Simulation summary

r2SCAN predicts that a (001)-oriented surface of monoclinic Ga₂CaO₄ (terminated by 2 O, with O, O, Ga, Ga, CaGa and Ga beneath) has an O surface-atom displacement along the outward normal, referenced to the slab center of -0.15 Å.
r2SCAN+rVV10 gives monoclinic AgCuBa₂N (P2₁/m, No. 11) an interband ε_2 at 3 eV of 6.4 and an interband ε_2 at 5 eV of 3.7.